Computed values

HSE06 + SOC gives the Zn₀.₃₇₅Mg₀.₆₂₅S/ZnSe₀.₆₈₇₅Te₀.₃₁₂₅ heterojunction grown on GaAs(001) a conduction band step from the first layer to the second layer of -0.262 eV, a valence band step from the second layer to the first layer of -1.755 eV, a computed energy gap of the first layer of 3.852 eV and a computed energy gap of the second layer of 1.835 eV.

HSE06 + SOC predicts that the In₀.₈₇₅Al₀.₁₂₅As₀.₂₅P₀.₇₅/InAs heterojunction grown on InAs(001) has a conduction band step from the first layer to the second layer of -0.500 eV, a valence band step from the second layer to the first layer of -0.176 eV, a computed energy gap of the first layer of 0.975 eV and a computed energy gap of the second layer of 0.300 eV.

HSE06 + SOC predicts that the In₀.₀₆₂₅Al₀.₈₇₅Ga₀.₀₆₂₅As/In₀.₃₁₂₅Ga₀.₆₈₇₅As₀.₁₂₅P₀.₈₁₂₅Sb₀.₀₆₂₅ heterojunction grown on GaAs(110) has a conduction band step from the first layer to the second layer of -0.049 eV, a valence band step from the second layer to the first layer of -0.234 eV, a computed energy gap of the first layer of 1.888 eV and a computed energy gap of the second layer of 1.606 eV.

HSE06 + SOC gives the Cd₀.₇₅Mg₀.₂₅S₀.₉₃₇₅Te₀.₀₆₂₅/Hg₀.₆₈₇₅Mg₀.₃₁₂₅S₀.₆₈₇₅Se₀.₃₁₂₅ heterojunction grown on InP(001) a conduction band step from the first layer to the second layer of -0.822 eV, a valence band step from the second layer to the first layer of -0.287 eV, a computed energy gap of the first layer of 2.212 eV and a computed energy gap of the second layer of 1.102 eV.

a dielectric-dependent hybrid + SOC predicts that the β-Al₀.₇₅In₀.₂₅GaO₃/β-Ga₂O₃ heterojunction grown on β-Al₀.₇₅Ga₁.₂₅O₃(010) has a conduction band step from the first layer to the second layer of -0.516 eV, a computed energy gap of the first layer of 5.644 eV and a computed energy gap of the second layer of 5.204 eV.

a dielectric-dependent hybrid + SOC gives the KNbO₃/SrSn₀.₅Ti₀.₅O₃ heterojunction grown on GdScO₃(001) (remark: this method failed a lab check: barrier for electrons) a conduction band step from the first layer to the second layer of 1.961 eV.

a dielectric-dependent hybrid + SOC gives β-Al1.5Ga0.5O3/β-Al0.75Ga1.25O3 on β-Al1.5Ga0.5O3(010) a conduction band step from the first layer to the second layer of -0.759 eV, a computed energy gap of the first layer of 7.064 eV and a computed energy gap of the second layer of 6.154 eV.

HSE06 + SOC gives the In₀.₅Al₀.₅As/GaAs₀.₃₁₂₅Sb₀.₆₈₇₅ heterojunction grown on InP(001) a conduction band step from the first layer to the second layer of 0.090 eV, a valence band step from the second layer to the first layer of -0.867 eV, a computed energy gap of the first layer of 1.429 eV and a computed energy gap of the second layer of 0.652 eV.

a dielectric-dependent hybrid + SOC gives KNbO3/Ba0.5Pb0.5Sn0.25Ti0.75O3 on PbTiO3(001) (remark: this method failed a lab check: barrier for electrons) a conduction band step from the first layer to the second layer of 0.467 eV.

a dielectric-dependent hybrid + SOC predicts that the La₀.₅Y₀.₅Al₀.₇₅Sc₀.₂₅O₃/YScO₃ heterojunction grown on SrTiO₃(001) (remark: this method failed a lab check: barrier for electrons) has a conduction band step from the first layer to the second layer of 0.037 eV.

HSE06 + SOC gives the In₀.₆₈₇₅Al₀.₃₁₂₅As₀.₂₅Sb₀.₇₅/In₀.₅₆₂₅Al₀.₁₈₇₅Ga₀.₂₅As heterojunction grown on GaSb(001) a conduction band step from the first layer to the second layer of -0.573 eV, a valence band step from the second layer to the first layer of 0.440 eV, a computed energy gap of the first layer of 0.593 eV and a computed energy gap of the second layer of 0.460 eV.

a dielectric-dependent hybrid + SOC predicts that the LaInO₃/Ba₀.₅Sr₀.₅TiO₃ heterojunction grown on NdScO₃(001) (remark: this method failed a lab check: barrier for electrons) has a conduction band step from the first layer to the second layer of -1.55 eV.

HSE06 + SOC predicts that the InAs₀.₀₆₂₅P₀.₉₃₇₅/In₀.₅₆₂₅Ga₀.₄₃₇₅As heterojunction grown on InP(110) has a conduction band step from the first layer to the second layer of -0.299 eV, a valence band step from the second layer to the first layer of -0.406 eV, a computed energy gap of the first layer of 1.313 eV and a computed energy gap of the second layer of 0.608 eV.

HSE06 + SOC gives the In₀.₃₁₂₅Al₀.₆₈₇₅As/In₀.₀₆₂₅Al₀.₆₂₅Ga₀.₃₁₂₅As heterojunction grown on In₀.₅₆₂₅Al₀.₄₃₇₅P(110) a conduction band step from the first layer to the second layer of 0.164 eV, a valence band step from the second layer to the first layer of 0.0798 eV, a computed energy gap of the first layer of 1.71 eV and a computed energy gap of the second layer of 1.95 eV.

HSE06 + SOC gives the In₀.₄₃₇₅Ga₀.₅₆₂₅As/GaAs₀.₃₇₅Sb₀.₆₂₅ heterojunction grown on InP(001) a conduction band step from the first layer to the second layer of 0.509 eV, a valence band step from the second layer to the first layer of -0.488 eV, a computed energy gap of the first layer of 0.627 eV and a computed energy gap of the second layer of 0.648 eV.

a dielectric-dependent hybrid + SOC gives the Ba₀.₅Sr₀.₅TiO₃/CaZrO₃ heterojunction grown on CaZrO₃(001) (remark: this method failed a lab check: barrier for electrons) a conduction band step from the first layer to the second layer of 2.138 eV.